PBEsol predicts that hexagonal Rb₂NaP (space group No. 194) has an electron band mass of 0.12 m_e.
r2SCAN+U+rVV10 predicts that tetragonal Rb₃TiCl₄F₂ (space group No. 139) has an electron band mass of 16.00 m_e.
PBEsol predicts that tetragonal Cu₂CdCl₄ (space group No. 111) has an electron band mass of 0.31 m_e.
EV93 predicts that trigonal BaTiP₂O₈ (space group No. 147) (remark: doubtful) has an electron band mass of 3.76 m_e.
r2SCAN+U predicts that monoclinic MnNbVO₆ (space group No. 8) has an electron band mass of 3.90 m_e.
PBEsol gives trigonal ZnSnWO₆ (space group No. 163) an electron band mass of 1.14 m_e.
r2SCAN+U predicts that monoclinic Na₂SrMnV₂O₈ (space group No. 14) has an electron band mass of 9.60 m_e.
r2SCAN+D3(BJ) gives a sheet of BiSeBr (space group P3m1) (4 layers) an electron band mass of 0.29 m_e.
r2SCAN+rVV10 gives K3La2DyTe6 (space group C2/m) an electron band mass of 0.56 m_e.
r2SCAN gives SnSi6C7 (space group Imm2) an electron band mass of 0.29 m_e.
r2SCAN gives cubic SnV₂O₇ (space group No. 205) an electron band mass of 2.00 m_e.
r2SCAN+rVV10 gives trigonal Ba₂CaPo₃ (space group No. 164) an electron band mass of 0.37 m_e.
r2SCAN+U+rVV10 predicts that CoH10As4O16 (space group P-1) has an electron band mass of 0.50 m_e.
r2SCAN predicts that monoclinic MgAsSe₂Br (space group No. 12) has an electron band mass of 0.34 m_e.
r2SCAN+rVV10 gives rhombohedral Ba₈As₄Br₃Cl (space group No. 166) an electron band mass of 0.47 m_e.
rVV10 gives monoclinic C₂As₂F₁₂N₂Te₄ (space group No. 14) (remark: doubtful) an electron band mass of 1.91 m_e.
r2SCAN+rVV10 gives tetragonal Rb₂CrH₅ (space group No. 123) (remark: not the ground state; doubtful) an electron band mass of 0.76 m_e.
r2SCAN gives Na4Pd(PO4)2 (space group C2/m) an electron band mass of 8.80 m_e.
optPBE-vdW predicts that monoclinic Ca₂MnBr₆ (space group No. 12) (remark: doubtful) has an electron band mass of 2.23 m_e.
HSE06 gives rhombohedral Na₂AgTlF₆ (space group No. 146) (-1% biaxial strain in the (11-20) plane) an electron band mass of 0.60 m_e.
r2SCAN predicts that YCoB2 (space group Pnma) has an electron band mass of 2.50 m_e.
r2SCAN predicts that monoclinic La₂YCu₃O₆ (space group No. 12) (+3% biaxial strain in the (001) plane, other dimensions held) (remark: doubtful) has an electron band mass of 0.78 m_e.
r2SCAN predicts that FePb2C6N6 (space group P-3) has an electron band mass of 1.53 m_e.
PBEsol gives orthorhombic Fr₂Ag₂TiTe₄ (space group No. 21) an electron band mass of 0.78 m_e.